Calculated properties

1. WCu5 in #155: DFT-PBEsol density of electronic states g(E) within roughly 0.2 eV on either side of the Fermi level 0.834 states/eV per atom, spin polarization ratio near the Fermi energy 5.77 %, Hill shear modulus 45.55 GPa, E_Hill 126.7 GPa, stiffness matrix element C11 282.2 GPa, stiffness matrix element C12 173.7 GPa
2. SrAlO3 in #221, +1.5% shear, axes [110] and [001]: WC density of electronic states g(E) within roughly 0.2 eV on either side of the Fermi level 0.757 states/eV per atom, strain energy per atom 0.568 meV/atom, shear stress σ_s 1.156 GPa
3. Au2GaSn2 in #36, under uniaxial strain of +2.4% in the [010] direction: r²SCAN+SOC density of electronic states g(E) within roughly 0.2 eV on either side of the Fermi level 0.243 states/eV per atom, strain energy per atom 3.055 meV/atom, uniaxial stress (tension positive) 1.682 GPa
4. Pb2HfNbO6 in P4/mmm: OFR2 (remark: doubtful) density of electronic states g(E) within roughly 0.2 eV on either side of the Fermi level 0.421 states/eV per atom
5. Mg2CdY3Cu3 in #38, -2.25% biaxial strain in (001), no Poisson relaxation: DFT-HSE06 density of electronic states g(E) within roughly 0.2 eV on either side of the Fermi level 0.621 states/eV per atom, strain energy per atom 10.30 meV/atom, direction-averaged in-plane stress σ_ip (positive for tension) -3.562 GPa
6. NiSi in #12, keeping the PtSi lattice: HSE12s density of electronic states g(E) within roughly 0.2 eV on either side of the Fermi level 0.370 states/eV per atom, Fermi velocity averaged over the Fermi surface 8.631 10⁵ m/s
7. Sc3CoIn in #194, [1-100] axis strained by -2.4%, remaining dimensions unchanged: DFT-PBEsol density of electronic states g(E) within roughly 0.2 eV on either side of the Fermi level 0.923 states/eV per atom, strain energy per atom 4.630 meV/atom, uniaxial stress (tension positive) -2.888 GPa
8. VRu2 in #71, +1.6% biaxial strain in (100), no Poisson relaxation: rev-vdW-DF2 density of electronic states g(E) within roughly 0.2 eV on either side of the Fermi level 1.426 states/eV per atom, Fermi velocity averaged over the Fermi surface 3.186 10⁵ m/s
9. B2 NiTi: DFT-r2SCAN density of electronic states g(E) within roughly 0.2 eV on either side of the Fermi level 1.260 states/eV per atom, Fermi velocity averaged over the Fermi surface 3.616 10⁵ m/s
10. TiTa3Si2 in #42, biaxial ε_∥ = +1.5%, (001) plane: optB88-vdW density of electronic states g(E) within roughly 0.2 eV on either side of the Fermi level 0.637 states/eV per atom
11. Co5Al2In in Cmmm: DFT-r2SCAN density of electronic states g(E) within roughly 0.2 eV on either side of the Fermi level 0.347 states/eV per atom, spin polarization ratio near the Fermi energy 7.44 %, max. atomic spin moment m_s 2.156 μB
12. W2TaSi2C5 in #156: DFT-PBEsol density of electronic states g(E) within roughly 0.2 eV on either side of the Fermi level 0.312 states/eV per atom
13. PtInSi in #216: DFT (LDA) density of electronic states g(E) within roughly 0.2 eV on either side of the Fermi level 0.335 states/eV per atom, Fermi velocity averaged over the Fermi surface 9.396 10⁵ m/s
14. ScTa2Ru3 in P4/mmm: DFT-r2SCAN density of electronic states g(E) within roughly 0.2 eV on either side of the Fermi level 0.647 states/eV per atom, direction-averaged Drude plasma frequency 3.886 eV, free-carrier plasma energy in the ab plane 4.458 eV, ħω_p,c 2.358 eV, (ρλ)_avg over directions 15.16 10⁻¹⁶ Ω m², basal-plane ρλ 11.63 10⁻¹⁶ Ω m²
15. Zr2Ta2C3 in C2/m, +4.5% shear strain between [001] and [010]: DFT-r2SCAN density of electronic states g(E) within roughly 0.2 eV on either side of the Fermi level 0.283 states/eV per atom, strain energy per atom 14.33 meV/atom, shear stress σ_s 7.425 GPa
16. PtNi2Si2 in #127: DFT-HSE06 density of electronic states g(E) within roughly 0.2 eV on either side of the Fermi level 0.101 states/eV per atom
17. La2CdSi in Fm-3m: MS0 density of electronic states g(E) within roughly 0.2 eV on either side of the Fermi level 0.636 states/eV per atom, Fermi velocity averaged over the Fermi surface 3.836 10⁵ m/s
18. VCr2Pt8(001) slab in #71, 17.3-Å-thick slab: DFT (LDA) density of electronic states g(E) within roughly 0.2 eV on either side of the Fermi level 0.870 states/eV per atom, spin polarization ratio near the Fermi energy 34.46 %, max. atomic spin moment m_s 3.246 μB
19. NpRh2Ge2 in #139: LDA+SOC density of electronic states g(E) within roughly 0.2 eV on either side of the Fermi level 1.662 states/eV per atom, max. atomic spin moment m_s 3.089 μB, magnitude of the largest atomic orbital magnetic moment 3.357 μB
20. MgTaGe in P4/nmm: optB88-vdW density of electronic states g(E) within roughly 0.2 eV on either side of the Fermi level 0.401 states/eV per atom
21. AgNbSe3 in Cmcm: GAM density of electronic states g(E) within roughly 0.2 eV on either side of the Fermi level 0.117 states/eV per atom
22. MgAuSn in #216, keeping the MgCuSn lattice: DFT-PBEsol density of electronic states g(E) within roughly 0.2 eV on either side of the Fermi level 0.313 states/eV per atom, Fermi velocity averaged over the Fermi surface 10.80 10⁵ m/s, direction-averaged Drude plasma frequency 7.325 eV, (ρλ)_avg over directions 10.78 10⁻¹⁶ Ω m²
23. YbNiIn2 in #63, [010] axis strained by -3%, remaining dimensions unchanged: HSE12s density of electronic states g(E) within roughly 0.2 eV on either side of the Fermi level 0.311 states/eV per atom
24. ScCr2Ge2 in I4/mmm: DFT-HSE06 density of electronic states g(E) within roughly 0.2 eV on either side of the Fermi level 0.256 states/eV per atom, max. atomic spin moment m_s 3.585 μB